{"compound": "KIr2As2", "space_group": "I4/mmm", "method": "PBEsol with the coupling to phonons", "Sommerfeld coefficient [mJ/(mol K²)]": 4.30}
{"compound": "AsRhZr₄", "space_group": "I422", "method": "PBEsol with the coupling to phonons", "Sommerfeld coefficient [mJ/(mol K²)]": 16.00}